DFT results

1. Bi3Ac2Li4Rb2Sb (Cm): SevenNet-l3i5 (machine-learned potential) unit cell volume 835.6 Å³, number of atoms in the cell 24
2. GaIrMo (F-43m): r2SCAN+rVV10 unit-cell volume 203.4 Å³, number of atoms in the cell 12, volume per atom 16.95 Å³
3. Bi3Sb5P6Se2 (Cm): DFT-PBEsol unit cell volume (Z = 2) 775.5 Å³
4. Al4In3P4As3 (R3m): DFT (LDA) unit cell volume (hexagonal axes, Z = 3) 978.4 Å³
5. Ti3TeSe (Cmcm): rVV10 conventional cell volume 425.3 Å³, number of atoms in the cell 20
6. CdSnSb2 (I-42d): DFT-HSE06 conventional cell volume (16 atoms) 556.0 Å³
7. ordered Ba0.75Sr0.25PtIn2 (Cm): SevenNet-l3i5 (machine-learned potential) conventional cell volume 876.9 Å³, number of atoms in the cell 32
8. SnGe2SiO8 (Pm): DFT-r2SCAN unit cell volume 115.3 Å³, number of formula units Z 1
9. Bi3AgRhTiCa (P4/nmm): DFT-r2SCAN unit-cell volume (Z = 2) 352.2 Å³, volume per atom 25.16 Å³
10. InGaP2 (Cm): PBE+D3 cell volume V (24 atoms) 563.0 Å³
11. CdCa4SrTe6 (C2/m): DFT-r2SCAN unit cell volume (Z = 2) 785.2 Å³
12. α-Cd3P2 (P42/nmc): BLYP volume of the unit cell (Z = 8) 1057 Å³, volume per atom 26.43 Å³
13. Ga3YO6 (R3): MACE-MPA-0 (machine-learned potential) unit cell volume (hexagonal axes) 332.7 Å³, number of formula units Z 3
14. RhZr6N (P-1): DFT-r2SCAN unit cell volume (Z = 1) 155.3 Å³
15. rutile-type ZrO2 (P42/mnm): SevenNet-0 (machine-learned potential) unit cell volume (6 atoms) 80.10 Å³
16. Ba2SrIn2 (C2/m): DFT-r2SCAN unit cell volume (Z = 4) 801.4 Å³